GaHf3N2 [P63/mmc] | Ziman's formula (on r2SCAN's electron-phonon coupling, with PBEsol's spin-orbit correction) | temperature coefficient of the phonon-limited resistivity at 300 K 0.397 % per K
CsPtHg3 [Pm-3m] | Ziman's formula (on r2SCAN's electron-phonon coupling, with PBEsol's spin-orbit correction) | temperature coefficient of the phonon-limited resistivity at 300 K 0.337 % per K